First-principles data

crystal & symmetry & functional & result \\
\hline
CrPt$_4$Cu$_3$ & I4/mmm & MACE-MPA-0 (machine-learned potential) & formation energy per atom -0.20 eV per atom \\
SrZn$_5$ & P6/mmm & r2SCAN & principal component of the electric field gradient at the strontium site 1.31 ×10²¹ V/m²; η$_Q$(Sr) 0.00; magnitude of the Sr quadrupole coupling constant 9.68 MHz; highest NQR transition frequency for Sr 1.61 MHz \\